DFT results

At the r2SCAN level, Ta2NbRh3 (P4/mmm) shows a bulk modulus of 249 GPa.
According to r2SCAN, intermetallic TiWCr$_2$ (Fm-3m) has an interband ε2 (0.5 eV) of 37, an interband ε2 (0.75 eV) of 20, an interband ε2 (1 eV) of 9.7, an interband ε2 (1.25 eV) of 9.3, an interband ε2 (1.5 eV) of 14 and an interband ε2 (2 eV) of 27.
At the r²SCAN+U+rVV10 level, the rubidium sodium chromium iodide Rb$_2$NaCrI$_6$ (C2/m) shows a largest spin moment within a sphere of 3.22 μB.
According to r2SCAN, C on O's site next to Sr on Hf's site in monoclinic HfO2 (P21/c) (remark: the host may rearrange around C_O–Sr_Hf(+1)) has a binding energy (positive if they attract) (C_O(+3) + Sr_Hf(-2) → C_O–Sr_Hf(+1)) of 2.01 eV.
According to PET-OMAD-S (machine-learned potential), Au2PdSn (R3m) has an elastic constant C11 of 120.5 GPa, an elastic constant C12 of 136.7 GPa, an elastic constant C13 of 94.49 GPa, an elastic constant C33 of 121.2 GPa and an elastic constant C44 of -4.58 GPa.
At the r²SCAN+rVV10 with HSE06 band edges level, a film of Pm-3m ScRh$_3$ (110) on F-43m ScAuSn (110) (remark: this method failed a lab check: a barrier's change between two metals on one substrate) shows an electron barrier of 0.33 eV and a hole barrier of -0.18 eV.
According to r²SCAN shifted to the HSE06 gap, Ba3In2(AsO4)4 (P21/c) has a refractive index at long wavelengths of 1.77, an electronic permittivity of 3.14, a refractive index at 589 nm of 1.80, a birefringence at long wavelengths of 0.006, a birefringence at 589 nm of 0.006 and a Abbe number of 49.
According to r2SCAN, the hafnium tantalum nitride Hf$_4$TaN$_4$ (I4/m) has a density of 14.04 g/cm³, an energy above competing phases of 74 meV/atom, a cohesive energy of 7.47 eV/atom and a states at Fermi level of 0.27 per eV per atom.
At the r2SCAN level, intermetallic ScNi$_5$Al$_7$ (Imm2) shows an energy of formation of -0.61 eV/atom.
According to HSE06, the barium zinc oxide BaZn$_2$O$_3$ (Immm) has a calculated band gap of 3.09 eV.
According to r²SCAN + spin-orbit coupling, MnAgAs$_2$O$_7$ (C2) has a magnetic anisotropy constant of 0.085 MJ/m³ and a magnetic anisotropy energy of 0.074 meV per magnetic atom.
According to LDA, the lithium scandium palladium germanide LiScPdGe (P4/nmm) (remark: doubtful: it includes the strain energy of another functional's geometry) has an energy relative to the F-43m order of 285.2 meV/atom.
According to PET-MAD-S 1.6 (machine-learned potential), intermetallic SrIrCuZn (R3m) has an elastic constant C44 of 14.29 GPa, a Poisson's ratio (Hill average) of 0.312, a longitudinal speed of sound in a polycrystal of 3.766 km/s, a transverse speed of sound in a polycrystal of 1.969 km/s and an elastic Debye temperature of 237.2 K.
According to r2SCAN, CuBO$_4$H$_4$Cl (P4/n) has a bulk over shear modulus of 1.97, a longitudinal sound speed of 5.27 km/s, a transverse sound speed of 2.90 km/s, a mean sound speed of 3.23 km/s, a Debye temperature of 451 K and a minimum lattice thermal conductivity of 1.4 W/(m K).
At the optB88-vdW level, an Al atom occupying a Rh lattice site in L12 Rh$_3$Ta (8.33% Al doping) shows a density of states within about 0.4 eV of the Fermi level of 0.517 states/eV per atom.
At the r²SCAN+rVV10 level, CsPtUSe3 (Cmcm) shows a mean Bader charge (Cs) of 0.79 e, a mean Bader charge (Pt) of -0.36 e, a mean Bader charge (U) of 1.90 e and a mean Bader charge (Se) of -0.78 e.